r2SCAN meta-GGA predicts that K4CdBeO4 in I222 has a density of 3.44 g/cm³, an energy above competing phases of 83 meV/atom and a cohesive energy of 3.53 eV/atom.
r2SCAN meta-GGA gives Mn2Ni2IrGa5 in P4/mmm a density of 9.66 g/cm³, a cohesive energy of 4.01 eV/atom and a states at Fermi level of 0.41 per eV per atom.
r²SCAN+rVV10 gives CeCl2F6 in C2 a density of 3.31 g/cm³, an energy above competing phases of 146 meV/atom and a cohesive energy of 3.69 eV/atom.
r2SCAN meta-GGA gives cubic perovskite SrTaO<sub>3</sub> a density of 8.02 g/cm³, an energy above competing phases of 74 meV/atom, a cohesive energy of 6.78 eV/atom and a states at Fermi level of 0.22 per eV per atom.
r²SCAN+U predicts that LiNi4FeF12 in I41md has a density of 4.39 g/cm³ and an energy above competing phases of 13 meV/atom.
DFT (PBE) predicts that Ru<sub>2</sub>TaSi in I4/mmm has a density of 11.81 g/cm³, an energy above competing phases of -4 meV/atom, a cohesive energy of 7.05 eV/atom and a states at Fermi level of 0.40 per eV per atom.
r2SCAN meta-GGA predicts that Na<sub>2</sub>O<sub>2</sub> in P6<sub>3</sub>/mmc has a density of 2.65 g/cm³ and a cohesive energy of 3.14 eV/atom. In the lab, Na2O2 (hexagonal, P-62m) shows a density of 2.6 g/cm³.
DFT (PBE) predicts that Sb2S3 in P-3m1 has a density of 4.07 g/cm³ and a cohesive energy of 3.13 eV/atom. Experiment gives Sb2S3 (Pnma) a cohesive energy of 3.12 eV per atom (heats of formation). Experiment gives Sb2S3 (stibnite, Pnma) a density of 4.6276 g/cm³ (298 K, X-ray diffraction).
r²SCAN+rVV10 predicts that LaAuSb in P6<sub>3</sub>/mmc has a density of 9.55 g/cm³, an energy above competing phases of 92 meV/atom, a cohesive energy of 4.63 eV/atom and a states at Fermi level of 0.90 per eV per atom.
r²SCAN+rVV10 predicts that Zr<sub>3</sub>S<sub>4</sub> in I4/mmm has a density of 4.93 g/cm³, an energy above competing phases of 73 meV/atom, a cohesive energy of 6.14 eV/atom and a states at Fermi level of 0.33 per eV per atom.
DFT (PBEsol) gives BaBC7 in P-6m2 a density of 3.34 g/cm³ and a states at Fermi level of 0.22 per eV per atom.
r2SCAN meta-GGA gives LaRu<sub>2</sub>IrBe<sub>2</sub> in Cmmm a density of 10.12 g/cm³, a cohesive energy of 5.55 eV/atom and a states at Fermi level of 0.62 per eV per atom.
r2SCAN meta-GGA gives Nb<sub>3</sub>Os in P4/mmm a density of 11.60 g/cm³, an energy above competing phases of 26 meV/atom, a cohesive energy of 7.14 eV/atom and a states at Fermi level of 0.42 per eV per atom. Experiment gives Nb3Os (Pm-3n) a density of 11.59 g/cm³.
r2SCAN meta-GGA predicts that Mg<sub>7</sub>Sn<sub>2</sub>S<sub>11</sub> in Immm has a density of 3.06 g/cm³, an energy above competing phases of 62 meV/atom and a cohesive energy of 3.81 eV/atom.
r2SCAN meta-GGA gives Zn<sub>2</sub>Sn<sub>2</sub>AsP<sub>3</sub> in P3m1 a density of 4.77 g/cm³, an energy above competing phases of 61 meV/atom and a cohesive energy of 3.02 eV/atom.
r²SCAN+rVV10 gives K<sub>2</sub>ReP<sub>2</sub> in Ibam a density of 4.03 g/cm³, an energy above competing phases of -7 meV/atom, a cohesive energy of 3.87 eV/atom and a states at Fermi level of 0.49 per eV per atom.
DFT (PBE) gives monoclinic K<sub>2</sub>SnBr<sub>6</sub> a density of 3.43 g/cm³, an energy above competing phases of -29 meV/atom and a cohesive energy of 2.66 eV/atom. When K2SnBr6 (phase not stated) is measured, the density is 3.783 g/cm³.
r2SCAN meta-GGA gives CaLa3H2 in R-3m a density of 4.96 g/cm³ and a cohesive energy of 3.35 eV/atom.
r²SCAN+rVV10 gives Li<sub>2</sub>CuCl<sub>4</sub> in C2/m a density of 2.80 g/cm³, an energy above competing phases of 11 meV/atom and a cohesive energy of 3.35 eV/atom.
r2SCAN meta-GGA predicts that Na2LiB3O6 in C2/c has a density of 2.46 g/cm³, an energy above competing phases of 42 meV/atom and a cohesive energy of 5.71 eV/atom.
r2SCAN meta-GGA predicts that TlPbF<sub>6</sub> in Amm2 has a density of 8.77 g/cm³, a cohesive energy of 3.33 eV/atom and a states at Fermi level of 0.23 per eV per atom.
r²SCAN+D4 gives AgAuTe in Cmcm a density of 9.21 g/cm³ and an energy above competing phases of 52 meV/atom.
r2SCAN meta-GGA predicts that YSi in Pnma has a density of 4.48 g/cm³, an energy above competing phases of -78 meV/atom, a cohesive energy of 5.30 eV/atom and a states at Fermi level of 0.45 per eV per atom. Experimentally, YSi (Cmcm) has a density of 4.515 g/cm³ (X-ray).
DFT (PBEsol) gives ordered Ga<sub>0.5</sub>In<sub>0.5</sub>N in P3m1 a density of 6.608 g/cm³, a mean distance to the nearest neighbour of 1.993 Å, a lattice constant a of 3.351 Å, a lattice constant c of 5.493 Å and a mean distance from the In site to its 4 nearest neighbours of 2.115 Å.
r2SCAN meta-GGA predicts that half-Heusler TaRuSb has a density of 11.51 g/cm³, an energy above competing phases of -134 meV/atom and a cohesive energy of 6.06 eV/atom.
r2SCAN meta-GGA predicts that Be<sub>3</sub>AlN<sub>3</sub> in R3m has a density of 2.90 g/cm³, an energy above competing phases of 86 meV/atom and a cohesive energy of 5.44 eV/atom.
r2SCAN meta-GGA predicts that SrCuAl<sub>2</sub> in Cmcm has a density of 3.93 g/cm³, a cohesive energy of 3.55 eV/atom and a states at Fermi level of 0.40 per eV per atom.
r²SCAN+rVV10 predicts that ordered LuI<sub>1.25</sub>Cl<sub>1.75</sub> in C2 has a density of 3.71 g/cm³, an energy above competing phases of 50 meV/atom and a cohesive energy of 4.29 eV/atom.
r2SCAN meta-GGA gives PbInBr<sub>3</sub> in Cmcm a density of 5.34 g/cm³, an energy above competing phases of 3 meV/atom and a cohesive energy of 2.78 eV/atom.
r2SCAN meta-GGA predicts that Mn(CN)<sub>2</sub> in P4<sub>2</sub>nm has a density of 1.58 g/cm³, an energy above competing phases of 370 meV/atom and a cohesive energy of 5.49 eV/atom.
r2SCAN meta-GGA predicts that MgSi(PO4)2 in C2/m has a density of 3.36 g/cm³ and a cohesive energy of 5.62 eV/atom.
r2SCAN meta-GGA gives NiBe<sub>6</sub>BC<sub>2</sub> in I4/mmm (no spin) a density of 3.42 g/cm³, a cohesive energy of 4.99 eV/atom and a states at Fermi level of 0.18 per eV per atom.